Calculated properties

Formula  Symmetry  Case  Method  Result
Fe₄Rh₅Cu  P4/mmm  (1 0 1) surface plane, 5.8 Å thin film  r²SCAN  ⟨dNN⟩ 2.466 Å; slab thickness d between the centres of the outermost atoms 5.130 Å; minimum interatomic distance 2.410 Å
Sr₂GeO₄  Fddd  (0 1 0) surface plane, 13.0 Å thin film  HSE06  ⟨dNN⟩ 1.946 Å; slab thickness d between the centres of the outermost atoms 12.37 Å; minimum interatomic distance 1.745 Å
MgHg₂S₃  Cc  ε = +3.6% along [010], all other strain components zero  HSE06  ⟨dNN⟩ 2.517 Å; shortest Hg–neighbor distance in the first coordination shell 2.583 Å; first-shell Hg bond distance (max.) 2.597 Å
SrCa₂As₂  P3̄m1  cell parameters taken from SrCa₂P₂  r²SCAN  ⟨dNN⟩ 2.931 Å; As-site bond length averaged over the 7 nearest neighbours 3.051 Å
PtAuAg2  C2/m  (010) surface, 8.5 Å film  r²SCAN  ⟨dNN⟩ 2.762 Å; slab thickness d between the centres of the outermost atoms 7.226 Å; minimum interatomic distance 2.650 Å
K2BaCd2Te4  C2/m  (010) surface, 6.9 Å film  PBEsol  ⟨dNN⟩ 2.957 Å; slab thickness d between the centres of the outermost atoms 4.891 Å; minimum interatomic distance 2.602 Å
PtCu₃  Cmmm  cell parameters taken from PtPd₃  r²SCAN  ⟨dNN⟩ 2.762 Å; Cu-site bond length averaged over the 12 nearest neighbours 2.767 Å
HNiOCl  Cm  spiral order, spins rotating in 120° steps  PBEsol  ⟨dNN⟩ 1.564 Å